Simulation summary

Q: What does r²SCAN give for the (10$\bar{1}$4) facet of GaBS$_3$ (R$\bar{3}$c)?
A: The surface IP is 6.69 eV.